Q: What does r2SCANh give for cubic Sr2FeH6 (Fm-3m, no. 225)?
A: The unit cell volume is 403.9 Å³ and the number of formula units Z is 4.

Task: estimate the DFT (PBEsol) result for monoclinic Sn2Ge5C (Pm, no. 6).
Answer: unit cell volume (16 atoms) 363.3 Å³ and volume per atom 22.71 Å³

Q: What does PET-OMAD-S (machine-learned potential) give for monoclinic HfZrB (P2/m, no. 10)?
A: The unit-cell volume (12 atoms) is 194.3 Å³.

Q: What does PET-OMat-S (machine-learned potential) give for rhombohedral YSnN2 (R-3m, no. 166)?
A: The conventional cell volume (hexagonal axes) is 180.1 Å³ and the number of formula units Z is 3.

Q: What does r2SCAN+U give for tetragonal K2FeVO4 (I-4, no. 82)?
A: The unit cell volume (Z = 2) is 251.5 Å³.

Q: What does DFT (r2SCAN) give for monoclinic Li2In2GeS6 (Cc, no. 9)?
A: The volume of the unit cell is 1014 Å³ and the number of atoms in the cell is 44.

Task: estimate the DFT (r2SCAN) result for orthorhombic cesium stannate (Cs2SnO3) (Cmcm, no. 63).
Answer: unit cell volume (24 atoms) 512.9 Å³

Task: estimate the HSE03+SOC result for Hf2RuN3 (Immm).
Answer: conventional cell volume 132.6 Å³ and number of formula units Z 2